crystal, space group, case, method, remark, result
copper gallium aluminum selenide (Cu3GaAl2Se6), "C2, no. 5", "antisite Cu on the Ga sublattice, at the defect's most favorable μ limit", r2SCAN with HSE06 band edges, -, defect formation energy at the valence band maximum (q = -2) 2.37 eV
C12H12CdCl2N2O2, P-1, "S on O's site, in equilibrium with the phases into which the crystal would decompose", r2SCAN+rVV10 with HSE06 band edges, -, defect formation energy at the valence band maximum (q = +1) 1.16 eV; defect formation energy at the valence band maximum (q = 0) 0.93 eV
Zn3BeTe4, P-43m, "Al on Be's site, in the growth that favours it most", r2SCAN+rVV10 with HSE06 band edges, -, defect formation energy at the valence band maximum (q = +1) -0.90 eV; defect formation energy at the valence band maximum (q = 0) 1.56 eV; defect formation energy at the valence band maximum (q = -1) 3.65 eV
Ca2VO4Cl, "Pbcm, no. 57", "La incorporated on the Ca sublattice, Wyckoff position 4d (0.36, 0.53, 0.25), growth conditions most favorable for the defect", r2SCAN with HSE06 band edges, further charges may be stable, defect formation energy at the valence band maximum (q = +1) -3.25 eV
15R-SiC, "R3m, no. 160", "B incorporated on the Si sublattice, 3a (0, 0, 0.53), allowed μi giving the lowest defect ΔHf", r2SCAN with HSE06 band edges, further charges may be stable, defect formation energy at the valence band maximum (q = 0) 2.50 eV; defect formation energy at the valence band maximum (q = -1) 2.97 eV
scandium indium oxide (ScInO3), "R-3, no. 148", "Mg incorporated on the Sc sublattice, at the defect's most favorable μ limit", r2SCAN with HSE06 band edges, -, defect formation energy at the valence band maximum (q = +2) 1.28 eV; defect formation energy at the valence band maximum (q = 0) 1.76 eV; defect formation energy at the valence band maximum (q = -1) 2.77 eV
MgGeTeO6, "P-31c, no. 163", "missing Te atom, Δμ from equilibrium with the host's decomposition products", r2SCAN with HSE06 band edges, further charges may be stable, defect formation energy at the valence band maximum (q = +4) 6.00 eV; defect formation energy at the valence band maximum (q = +3) 5.50 eV; defect formation energy at the valence band maximum (q = +2) 6.73 eV; defect formation energy at the valence band maximum (q = +1) 8.23 eV; defect formation energy at the valence band maximum (q = 0) 10.19 eV; defect formation energy at the valence band maximum (q = -1) 12.93 eV
MoTeO6, "R-3, no. 148", "missing O atom, Δμ from equilibrium with the host's decomposition products", r2SCAN with HSE06 band edges, further charges may be stable, defect formation energy at the valence band maximum (q = +2) -2.62 eV; defect formation energy at the valence band maximum (q = +1) -0.44 eV; defect formation energy at the valence band maximum (q = 0) 1.00 eV
barium tantalum oxide (BaTa2O6), "P-31m, no. 162", "C incorporated on the O sublattice, at the defect's most favorable μ limit", r2SCAN with HSE06 band edges, further charges may be stable, defect formation energy at the valence band maximum (q = +1) 1.75 eV; defect formation energy at the valence band maximum (q = 0) 4.92 eV; defect formation energy at the valence band maximum (q = -1) 7.98 eV
M-LiTa3O8, -, "antisite Li on the Ta sublattice, Wyckoff position 8f (0.24, 0.09, 0.75), at the chemical potential limit most favorable to the defect", r2SCAN with HSE06 band edges, -, defect formation energy at the valence band maximum (q = +4) 1.38 eV; defect formation energy at the valence band maximum (q = +3) 1.61 eV; defect formation energy at the valence band maximum (q = +2) 3.18 eV; defect formation energy at the valence band maximum (q = +1) 4.24 eV; defect formation energy at the valence band maximum (q = -1) 7.29 eV; defect formation energy at the valence band maximum (q = -2) 9.28 eV
hexagonal CrSi2, -, "N incorporated on the Si sublattice, at the defect's most favorable μ limit", r2SCAN with HSE06 band edges, further charges may be stable, defect formation energy at the valence band maximum (q = -1) 5.44 eV; defect formation energy at the valence band maximum (q = -3) 6.57 eV
Cu2CdGeTe2Se2, "C2, no. 5", "Li incorporated on the Cd sublattice, at the defect's most favorable μ limit", r2SCAN+rVV10 with HSE06 band edges, -, defect formation energy at the valence band maximum (q = 0) 0.62 eV; defect formation energy at the valence band maximum (q = -1) 0.65 eV